Simulation summary

Calculations on the rubidium copper zinc arsenide RbCu2Zn2As3 [P-4m2, no. 115] with HSE06 yield a theoretical band-gap energy of 0.00 eV.
Calculations on the palladium antimonide PdSb3 [Im-3, no. 204] with r2SCAN+rVV10 yield a magnitude of e²qQ/h at the Sb site of 105 MHz and a highest Sb NQR frequency of 28.6 MHz.
With r2SCAN, we obtain for Cu3SbF12 [Im-3m, no. 229] a DOS at the Fermi level (SOC included) of 0.37 per eV per atom.
With r2SCAN, we obtain for Na2Au [I4/mcm] a NN Au–Au separation of 2.81 Å and a minimum Na–Au interatomic distance of 3.04 Å.
With r2SCAN, we obtain for BaRhAl4 [Pmma] an imaginary part of the dielectric constant due to interband transitions at 0.5 eV of 36, an imaginary part of the dielectric constant due to interband transitions at 0.75 eV of 21, an imaginary part of the dielectric constant due to interband transitions at 1 eV of 20, an imaginary part of the dielectric constant due to interband transitions at 1.25 eV of 22, an imaginary part of the dielectric constant due to interband transitions at 1.5 eV of 25 and an imaginary part of the dielectric constant due to interband transitions at 2 eV of 16.
With r2SCAN+rVV10, we obtain for MgAu4Bi5 [C2/m] an average Bader volume per Mg atom of 6.3 Å3, an average Bader volume per Au atom of 26.7 Å3 and an average Bader volume per Bi atom of 30.2 Å3.
Calculations on the cesium sodium manganese chloride Cs3Na3MnCl8 [R-3m, no. 166] with r2SCAN+U+rVV10 yield an effective DOS N_v (T = 300 K) of 1.2e+21 per cm³, a splitting between the top valence band and the next same-spin band of 0.00 eV and a splitting between the highest spin-up and highest spin-down valence states of 0.90 eV.
With r2SCAN, we obtain for the Ta-V-Mo compound TaV2Mo2 [R-3m, no. 166] a real permittivity ε′ at 633 nm of -2.1 and an imaginary part of the dielectric constant at a wavelength of 633 nm of 30.
With r2SCAN with spin–orbit coupling, we obtain for p-type carriers in Ba-Ca-Bi compound Ba2Ca3Bi4 [P2_1/c, no. 14] (remark: The undoped crystal's own electrons and holes change the coefficient by 10 μV/K or more up to 10¹⁸ per cm³ at 300 K, up to 10¹⁹ at 600 K and up to 10²⁰ at 900 K, and the second set's often at heavier doping and lower temperature too. Those values hang on the gap, and on giving electrons and holes the same relaxation time. r2SCAN usually makes a gap too narrow. HSE06 gives these bands a gap of 0.31 eV) an absolute Seebeck coefficient S(T = 300 K) at doping level N = 1e+18 cm⁻³ of 408 μV/K, an absolute Seebeck coefficient S(T = 300 K) at doping level N = 1e+19 cm⁻³ of 279 μV/K, an absolute Seebeck coefficient S(T = 300 K) at doping level N = 1e+20 cm⁻³ of 116 μV/K and an absolute Seebeck coefficient S(T = 300 K) at doping level N = 1e+21 cm⁻³ of 12 μV/K.
Calculations on Ba2V(BO3)2 [C2/m, no. 12] with r2SCAN with spin–orbit coupling yield a MAE density of 0.015 MJ/m³ and a magneto-crystalline anisotropy energy E_MCA of 0.013 meV per magnetic atom.
Calculations on the Y-Ag-Sn compound Y3AgSn3 [C2/m, no. 12] with r2SCAN yield an elastic constant C44 of 51.9 GPa, an elastic constant C55 of 29.8 GPa, an elastic constant C66 of 37.0 GPa, an elastic constant C15 of -1.6 GPa, an elastic constant C25 of 1.8 GPa and an elastic constant C35 of 0.6 GPa.
Calculations on Zr2CN [P4/mmm, no. 123] with r2SCAN yield a bulk modulus B_0 of 249 GPa.